Simulation summary

## C12H15NO (No. 4)
r²SCAN+rVV10 results
energy above hull: 173 meV/atom
cohesive energy: 4.76 eV/atom
density: 1.29 g/cm³

## lanthanum oxyselenide (No. 164)
r2SCAN results
energy above hull: 0.0 meV/atom
cohesive energy: 6.61 eV/atom
density: 6.20 g/cm³

## CsRbMgBr4 (No. 11)
r²SCAN+rVV10 results
energy above hull: 31 meV/atom
cohesive energy: 3.23 eV/atom
density: 3.65 g/cm³

## Cs3Cd2Br7 (No. 139)
r²SCAN+rVV10 results
energy above hull: 7 meV/atom
cohesive energy: 2.86 eV/atom
density: 4.57 g/cm³

## TmCrTeO6 (No. 163)
r²SCAN+U results
remark: 4f levels left out
energy above hull: 0.0 meV/atom
density: 6.87 g/cm³
net moment without 4f moments: 0.00 μB per formula unit
formation energy with spin-orbit coupling: -2.424 eV/atom

## LB4 (No. 110)
r2SCAN results
energy above hull: 1 meV/atom
cohesive energy: 6.27 eV/atom
density: 2.41 g/cm³
measured: density 2.45 g/cm³ (single crystal)

## Rb3Pr2AcTe6 (No. 12)
r²SCAN+rVV10 results
remark: 4f levels left out
energy above hull: 3 meV/atom
density: 5.22 g/cm³
formation energy with spin-orbit coupling: -1.683 eV/atom

## C18H16 (C2/c)
r²SCAN+rVV10 results
energy above hull: 133 meV/atom
cohesive energy: 5.20 eV/atom
density: 1.34 g/cm³

## C18S2F10 (P-1)
r²SCAN+rVV10 results
energy above hull: 278 meV/atom
cohesive energy: 5.70 eV/atom
density: 2.21 g/cm³

## Na2NiH6 (No. 225)
r2SCAN results
energy above hull: 0.0 meV/atom
cohesive energy: 2.56 eV/atom
density: 2.11 g/cm³

## NaInPu2Cl8 (No. 10)
r²SCAN+rVV10 results
energy above hull: 90 meV/atom
cohesive energy: 3.92 eV/atom
density: 4.19 g/cm³
formation energy with spin-orbit coupling: -2.094 eV/atom

## InAl2Br8 (No. 12)
r²SCAN+rVV10 results
energy above hull: 66 meV/atom
cohesive energy: 3.10 eV/atom
density: 3.74 g/cm³

## Tl2MnSnI6 (R3)
r²SCAN+U+rVV10 results
energy above hull: 61 meV/atom
density: 5.58 g/cm³
formation energy with spin-orbit coupling: -0.601 eV/atom

## Cs2AgMgF6 (No. 123)
r2SCAN results
energy above hull: 33 meV/atom
cohesive energy: 3.88 eV/atom
density: 5.26 g/cm³

## CsKZnSn (No. 11)
r2SCAN results
energy above hull: 0.0 meV/atom
cohesive energy: 1.82 eV/atom
density: 3.77 g/cm³
formation energy with spin-orbit coupling: -0.259 eV/atom

## K3PaNb2O9 (No. 164)
r2SCAN results
energy above hull: 18 meV/atom
cohesive energy: 6.11 eV/atom
density: 5.39 g/cm³
formation energy with spin-orbit coupling: -2.965 eV/atom

## KSc(SO4)2 (P-3m1)
r2SCAN results
energy above hull: 13 meV/atom
cohesive energy: 4.99 eV/atom
density: 2.55 g/cm³
measured: KSc(SO4)2 (monoclinic, KFe(SO4)2 type, C2/m): density 2.49 g/cm³ (directly measured density)

## Ge3Br5F (No. 8)
r²SCAN+rVV10 results
energy above hull: 72 meV/atom
cohesive energy: 3.04 eV/atom
density: 3.85 g/cm³

## silver plumbite (No. 15)
r2SCAN results
energy above hull: 0.0 meV/atom
cohesive energy: 3.48 eV/atom
density: 8.55 g/cm³
formation energy with spin-orbit coupling: -0.584 eV/atom

## C14H14N4S4 (No. 15)
r²SCAN+rVV10 results
energy above hull: 251 meV/atom
cohesive energy: 4.74 eV/atom
density: 1.54 g/cm³

## TlFe(SeO4)2 (R-3)
r²SCAN+U results
energy above hull: 0.0 meV/atom
density: 4.98 g/cm³
formation energy with spin-orbit coupling: -1.026 eV/atom

## SrLa4Si3O13 (No. 173)
r2SCAN results
energy above hull: 0.0 meV/atom
cohesive energy: 6.82 eV/atom
density: 5.25 g/cm³

## CsMnPO4 (No. 33)
r²SCAN+U results
energy above hull: 0.0 meV/atom
density: 3.78 g/cm³

## NaUO3Cl (No. 11)
r²SCAN+rVV10 results
energy above hull: 22 meV/atom
cohesive energy: 5.69 eV/atom
density: 5.36 g/cm³
formation energy with spin-orbit coupling: -2.878 eV/atom

## CaAlCmO4 (No. 107)
r2SCAN results
energy above hull: 0.0 meV/atom
cohesive energy: 6.38 eV/atom
density: 7.71 g/cm³
net moment: 0.00 μB per formula unit
formation energy with spin-orbit coupling: -3.391 eV/atom

## Ni3Pa2O8 (No. 12)
r²SCAN+U results
energy above hull: 128 meV/atom
density: 8.05 g/cm³
formation energy with spin-orbit coupling: -2.585 eV/atom

## TlCuAsO4 (No. 15)
r2SCAN results
energy above hull: 0.0 meV/atom
cohesive energy: 4.03 eV/atom
density: 6.01 g/cm³
formation energy with spin-orbit coupling: -1.121 eV/atom

## Mn3FeSn2(PO4)6 (P1)
r²SCAN+U results
energy above hull: 97 meV/atom
density: 3.83 g/cm³
formation energy with spin-orbit coupling: -2.223 eV/atom

## BaCu2F8 (No. 2)
r2SCAN results
energy above hull: 59 meV/atom
cohesive energy: 3.87 eV/atom
density: 4.49 g/cm³

## Sr2TiSnO6 (No. 225)
r2SCAN results
energy above hull: 16 meV/atom
cohesive energy: 5.81 eV/atom
density: 5.75 g/cm³
formation energy with spin-orbit coupling: -2.949 eV/atom

## C12H18ClIrO (No. 2)
r²SCAN+rVV10 results
energy above hull: 111 meV/atom
cohesive energy: 4.62 eV/atom
density: 2.18 g/cm³
formation energy with spin-orbit coupling: -0.181 eV/atom

## NaOsH2Cl8 (No. 12)
r²SCAN+rVV10 results
energy above hull: 4 meV/atom
cohesive energy: 2.99 eV/atom
density: 3.05 g/cm³
formation energy with spin-orbit coupling: -0.915 eV/atom